Computed values

r2SCAN predicts that intermetallic Ni4ZnGa in #12 has an electrons per atom (filled shells, Ni 3d) of 8.9, a band centre from the Fermi level (filled shells, Ni 3d) of -1.70 eV, an electrons per atom (filled shells, Zn 3d) of 10, a band centre from the Fermi level (filled shells, Zn 3d) of -7.41 eV, an electrons per atom (filled shells, Ga 4s) of 1.2 and a band centre from the Fermi level (filled shells, Ga 4s) of -7.75 eV.

r2SCAN predicts that DyPt4In in F-43m has a mean Bader basin volume (Dy) of 15.2 Å³, a mean Bader basin volume (Pt) of 19.0 Å³ and a mean Bader basin volume (In) of 17.8 Å³.

r2SCAN+U predicts that Yb2Cu(SO4)2(TeO3)2 in P-1 has an energy above hull of 0.0 meV/atom and a density of 5.33 g/cm³.

HSE06 gives the C_Ga–As_N pair in GaN (gallium mononitride) (remark: As_N–C_Ga(+5) may not be converged; As_N–C_Ga can rearrange into a lower defect) a binding energy (positive if they attract) (As_N(+1) + C_Ga(+2) + 2 h⁺ → As_N–C_Ga(+5)) of 2.16 eV.

r2SCAN gives Mg4GeN4 in P-1 a shear modulus of 90 GPa and a Young's modulus of 222 GPa.

PBEsol predicts that intermetallic AuAg2Sn4 in #12 ((001) plane strained biaxially by -3%) has a density of states within about 0.2 eV of the Fermi level of 0.372 states/eV per atom, an energy relative to the unstrained cell of 11.65 meV/atom and a mean in-plane stress, positive in tension of -2.285 GPa.

r2SCAN gives V5FeRu2 in I4/mmm a bulk modulus of 193 GPa.

r2SCAN+rVV10 gives barium tin antimonide (Ba2SnSb2) in #36 a rms displacement at 298 K (Sb, a) of 0.110 Å, a rms displacement at 298 K (Sb, b) of 0.126 Å and a rms displacement at 298 K (Sb, c) of 0.128 Å.